Task: estimate the r2SCAN+rVV10 with HSE06 band edges result for a lithium-for-zinc substitution in MgZnSe2 (magnesium zinc selenide) (Cm) (site 2a at 0.75 0 0.25) (remark: further charges may be stable).
Answer: transition level above valence band (0/-1) 0.66 eV and transition level below conduction band (0/-1) 2.33 eV

Task: estimate the r2SCAN with HSE06 band edges result for antisite sulfur on the boron sublattice in SrB2S4 (P2_1/c) (site 4e at 0.27 0.73 0.82) (remark: further charges may be stable).
Answer: transition level above valence band (-1/-3) 2.18 eV and transition level below conduction band (-1/-3) 1.65 eV

Q: What does HSE06 give for Mo on Y's site in amorphous Y2O3 (mean over sites) (remark: this method failed its lab check; a learned potential made the glass)?
A: The transition level above valence band (+3/+2) is 2.04 eV, the transition level below conduction band (+3/+2) is 3.16 eV, the transition level above valence band (+2/+1) is 2.75 eV, the transition level below conduction band (+2/+1) is 2.44 eV, the transition level above valence band (+1/0) is 3.25 eV and the transition level below conduction band (+1/0) is 1.95 eV.

Task: estimate the r2SCAN with HSE06 band edges result for a terbium-for-strontium substitution in Sr2VN3 (strontium vanadium nitride) (C2/c) (site 8f at 0.25 0.11 0.42) (remark: further charges may be stable; 4f levels left out).
Answer: transition level above valence band (+1/0) 2.50 eV and transition level below conduction band (+1/0) 0.03 eV

Task: estimate the DD-RSH-CAM result for a phosphorus-for-sulfur substitution in scandium(III) sulfide (C2/m) (site 8j at 0.25 0.34 0.76).
Answer: transition level above valence band (0/-1) 1.05 eV and transition level below conduction band (0/-1) 1.24 eV

Task: estimate the DD-RSH-CAM result for antisite molybdenum on the neodymium sublattice in β-RbNdMo2O8 (remark: 4f levels left out).
Answer: transition level above valence band (0/-1) 6.89 eV and transition level below conduction band (0/-1) 0.26 eV

Q: What does r2SCAN with HSE06 band edges give for Cl on O's site in In7GaO12 (C2/c) (site 8f at 0.13 0.37 0.04) (remark: further charges may be stable)?
A: The transition level above valence band (+1/0) is 2.63 eV and the transition level below conduction band (+1/0) is 0.02 eV.

Q: What does r2SCAN+rVV10 with HSE06 band edges give for a gallium vacancy in YGaS3 (yttrium gallium sulfide) (Ama2) (remark: further charges may be stable)?
A: The transition level above valence band (+3/+1) is 0.33 eV, the transition level below conduction band (+3/+1) is 2.52 eV, the transition level above valence band (+1/-1) is 1.46 eV, the transition level below conduction band (+1/-1) is 1.39 eV, the transition level above valence band (-1/-2) is 2.01 eV and the transition level below conduction band (-1/-2) is 0.83 eV.

Q: What does DD-RSH-CAM give for a cadmium vacancy in CdZn4Te4Se (Imm2)?
A: The transition level above valence band (-1/-2) is 0.81 eV and the transition level below conduction band (-1/-2) is 1.68 eV.

Task: estimate the HSE06 result for a chlorine-for-sulfur substitution in HgBeS2 (mercury beryllium sulfide) (Pna2_1) (site 4a at 0.11 0.16 0.6) (remark: further charges may be stable).
Answer: transition level above valence band (+1/-1) 2.47 eV and transition level below conduction band (+1/-1) 0.11 eV

Task: estimate the HSE06 result for a fluorine-for-sulfur substitution in Ag2B2SeS3 (C2) (site 4c at 0.26 0.22 0.35).
Answer: transition level above valence band (+1/0) 1.55 eV, transition level below conduction band (+1/0) 1.20 eV, transition level above valence band (0/-1) 2.54 eV and transition level below conduction band (0/-1) 0.20 eV

Task: estimate the r2SCAN with HSE06 band edges result for interstitial H in TbSF (P4/nmm) (remark: 4f levels left out).
Answer: transition level above valence band (+1/0) 2.15 eV and transition level below conduction band (+1/0) 0.02 eV

Task: estimate the DD-RSH-CAM result for a carbon vacancy in octachloronaphthalene (P2_1/c) (site 4e at 0.34 0.06 0.3).
Answer: transition level above valence band (-1/-2) 3.83 eV and transition level below conduction band (-1/-2) 0.26 eV

Q: What does r2SCAN with HSE06 band edges give for Ti on Ta's site in LaTa3O9 (Pnma) (site 4a at 0 0 0) (remark: further charges may be stable)?
A: The transition level above valence band (-1/-2) is 3.97 eV and the transition level below conduction band (-1/-2) is 0.33 eV.

Q: What does r2SCAN with HSE06 band edges give for a carbon-for-phosphorus substitution in HgP2 (mercury phosphide) (P4_32_12) (site 8b at 0.02 0.02 0.63) (remark: further charges may be stable)?
A: The transition level above valence band (+1/-1) is 0.12 eV and the transition level below conduction band (+1/-1) is 1.69 eV.

Q: What does HSE06 give for a phosphorus-for-sulfur substitution in 10H-zinc sulfide (site 2b at 1/3 2/3 0.88)?
A: The transition level above valence band (+1/0) is 0.53 eV, the transition level below conduction band (+1/0) is 2.86 eV, the transition level above valence band (0/-1) is 0.94 eV and the transition level below conduction band (0/-1) is 2.44 eV.
As measured, ZnS (phase not stated) has a defect level above the valence band of 0.55 eV (for P, acceptor).

Q: What does HSE06 give for an antimony-for-germanium substitution in Be2GeSiP4 (I-4)?
A: The transition level above valence band (+1/0) is 1.53 eV and the transition level below conduction band (+1/0) is 0.04 eV.

Task: estimate the HSE06 result for antisite selenium on the zinc sublattice in Mg4ZnSe5 (magnesium zinc selenide) (R3m).
Answer: transition level above valence band (-1/-2) 2.48 eV and transition level below conduction band (-1/-2) 0.57 eV

Task: estimate the r2SCAN with HSE06 band edges result for Si vacancy in BeSiAsP (Cc) (remark: further charges may be stable).
Answer: transition level above valence band (+2/+1) 0.22 eV, transition level below conduction band (+2/+1) 1.49 eV, transition level above valence band (+1/0) 0.67 eV, transition level below conduction band (+1/0) 1.04 eV, transition level above valence band (0/-2) 1.59 eV and transition level below conduction band (0/-2) 0.12 eV

Task: estimate the DD-RSH-CAM result for a cobalt-for-molybdenum substitution in molybdenite (molybdenum disulfide) (P6_3/mmc).
Answer: transition level above valence band (0/-1) 0.36 eV, transition level below conduction band (0/-1) 1.11 eV, transition level above valence band (-1/-2) 0.95 eV and transition level below conduction band (-1/-2) 0.52 eV

Task: estimate the HSE06 result for a carbon-for-oxygen substitution in BaSi6ON8 (Imm2).
Answer: transition level above valence band (+2/+1) 1.19 eV, transition level below conduction band (+2/+1) 4.44 eV, transition level above valence band (+1/0) 2.27 eV, transition level below conduction band (+1/0) 3.35 eV, transition level above valence band (0/-1) 2.93 eV and transition level below conduction band (0/-1) 2.70 eV

Task: estimate the HSE06 result for interstitial H in Sc2SeS2 (Immm).
Answer: transition level above valence band (+1/-1) 1.91 eV and transition level below conduction band (+1/-1) 0.22 eV

Q: What does DD-RSH-CAM give for antisite silicon on the sulfur sublattice in tetragonal silicon disulfide (I-42d) (remark: further charges may be stable)?
A: The transition level above valence band (0/-1) is 3.06 eV, the transition level below conduction band (0/-1) is 1.84 eV, the transition level above valence band (-1/-2) is 4.55 eV and the transition level below conduction band (-1/-2) is 0.36 eV.

Task: estimate the DD-RSH-CAM result for a sulfur vacancy in sodium thioarsenite (P2_13).
Answer: transition level above valence band (+2/+1) 0.84 eV, transition level below conduction band (+2/+1) 3.50 eV, transition level above valence band (+1/0) 2.37 eV and transition level below conduction band (+1/0) 1.98 eV

Task: estimate the r2SCAN+rVV10 with HSE06 band edges result for In vacancy in InTe (R3m) (site 3a at 0 0 0.1) (remark: further charges may be stable).
Answer: transition level above valence band (0/-1) 0.03 eV, transition level below conduction band (0/-1) 0.99 eV, transition level above valence band (-1/-2) 0.95 eV and transition level below conduction band (-1/-2) 0.06 eV

Q: What does r2SCAN with HSE06 band edges give for a hydrogen interstitial defect in Al3BC3 (P6_3cm) (remark: further charges may be stable)?
A: The transition level above valence band (+1/-1) is 1.40 eV and the transition level below conduction band (+1/-1) is 1.17 eV.

Q: What does r2SCAN with HSE06 band edges give for an oxygen vacancy in La4SiO8 (Pnma) (site 8d at 0.0 0.51 0.26)?
A: The transition level above valence band (-1/-2) is 5.41 eV and the transition level below conduction band (-1/-2) is 0.29 eV.

Task: estimate the r2SCAN with HSE06 band edges result for antisite magnesium on the strontium sublattice in SrMgB2O5 (P2_1/c).
Answer: transition level above valence band (+1/0) 1.63 eV, transition level below conduction band (+1/0) 4.99 eV, transition level above valence band (0/-2) 5.78 eV and transition level below conduction band (0/-2) 0.84 eV

Task: estimate the DD-RSH-CAM result for a tin-for-antimony substitution in antimony sulfate (P2_1/c) (site 4e at 0.12 0.2 0.44).
Answer: transition level above valence band (+1/-1) 2.92 eV and transition level below conduction band (+1/-1) 4.30 eV

Q: What does HSE06 give for a niobium interstitial in lithium orthoniobate (I-43m)?
A: The transition level above valence band (+2/0) is 4.19 eV, the transition level below conduction band (+2/0) is 1.45 eV, the transition level above valence band (0/-1) is 4.44 eV and the transition level below conduction band (0/-1) is 1.20 eV.

Task: estimate the HSE06 result for a fluorine-for-oxygen substitution in W2O3(PO4)2 (Pnma) (site 4c at 0.49 0.25 0.11) (remark: further charges may be stable).
Answer: transition level above valence band (+1/0) 3.24 eV and transition level below conduction band (+1/0) 0.72 eV

Task: estimate the HSE06 result for an arsenic interstitial in zinc-blende aluminum arsenide (remark: further charges may be stable).
Answer: transition level above valence band (+3/+1) 0.14 eV, transition level below conduction band (+3/+1) 1.96 eV, transition level above valence band (+1/-1) 1.11 eV and transition level below conduction band (+1/-1) 0.98 eV